r2SCAN predicts that pyrochlore indium digermanate has a C11 of 419 GPa, a C12 of 134 GPa and a C44 of 75.6 GPa.

r2SCAN+rVV10 predicts that BiMnIn₂Se₆ (C2/c) has a C44 of 22.6 GPa, a C55 of 18.6 GPa, a C66 of 4.5 GPa, a C15 of -2.4 GPa, a C25 of 0.8 GPa and a C35 of -7.9 GPa.

r2SCAN gives ZnTe6O13 (R-3) a C11 of 107 GPa, a C12 of 26.1 GPa, a C13 of 14.3 GPa, a C33 of 112 GPa, a C44 of 19.0 GPa and a C14 of 3.4 GPa.

r2SCAN+rVV10 predicts that C23H29O4P (P1) has a C44 of 3.7 GPa, a C55 of 5.8 GPa, a C66 of 3.2 GPa, a C14 of -1.1 GPa, a C15 of 0.5 GPa and a C16 of 0.9 GPa.

r2SCAN predicts that YbPdZn (Pnma) has a C44 of 42.6 GPa, a C55 of 26.2 GPa and a C66 of 25.3 GPa.

r2SCAN predicts that CrFeP (Pnma) has a C11 of 326 GPa, a C12 of 91.8 GPa, a C13 of 82.7 GPa, a C22 of 370 GPa, a C23 of 100 GPa and a C33 of 413 GPa.

r2SCAN predicts that Ti2V4Ga3N3 (C2/c) has a C46 of 1.1 GPa.

r2SCAN gives NbPd6Cu (P4/mmm) a C11 of 296 GPa, a C12 of 111 GPa, a C13 of 168 GPa, a C33 of 254 GPa, a C44 of 110 GPa and a C66 of 32.2 GPa.

r2SCAN+rVV10 predicts that PbVO₃Cl (Pnma) has a C44 of 37.9 GPa, a C55 of 18.6 GPa and a C66 of 4.6 GPa.

r2SCAN predicts that Cu₇Al (Fm3̄m) has a C11 of 190 GPa, a C12 of 139 GPa and a C44 of 93.9 GPa.

r2SCAN predicts that La5Sc (Cmmm) has a C44 of 23.1 GPa, a C55 of 23.1 GPa and a C66 of 24.9 GPa.

r2SCAN gives ScGa₂ (Cmmm) a C11 of 162 GPa, a C12 of 42.8 GPa, a C13 of 46.1 GPa, a C22 of 144 GPa, a C23 of 52.1 GPa and a C33 of 149 GPa.